{"compound": "Cu4Pt5IrTe11I4", "space_group": "C2/m", "method": "r2SCAN+rVV10", "cell volume V [Å³]": 2650, "number of atoms in the cell": 100, "volume per atom [Å³]": 26.50}
{"compound": "Ru2Al3", "space_group": "I4/mmm", "method": "DFT (PBEsol)", "cell volume V [Å³]": 134.6, "number of formula units Z": 2, "volume per atom [Å³]": 13.46}
{"compound": "Cu2Br3", "space_group": "R-3c", "method": "PET-OMat-S (machine-learned potential)", "cell volume V (hexagonal axes) [Å³]": 661.5, "number of formula units Z": 6}
{"compound": "Mg3ZnO2S2", "space_group": "C2", "method": "DFT (PBEsol)", "cell volume V [Å³]": 256.0, "number of atoms in the cell": 16}
{"compound": "Sr2IrGaN", "space_group": "P4/mmm", "method": "DFT (PBEsol)", "cell volume V (Z = 1) [Å³]": 108.1}
{"compound": "Cs3ScF6", "space_group": "Fm-3m", "method": "DFT-LDA", "cell volume V [Å³]": 816.9, "number of formula units Z": 4}
{"compound": "ZrTa3Ga2", "space_group": "Fmm2", "method": "PET-OMAD-S (machine-learned potential)", "cell volume V (Z = 4) [Å³]": 413.7, "volume per atom [Å³]": 17.24}
{"compound": "Hg4SeTe3", "space_group": "P3m1", "method": "Stillinger-Weber (force field)", "cell volume V [Å³]": 258.0, "number of atoms in the cell": 8}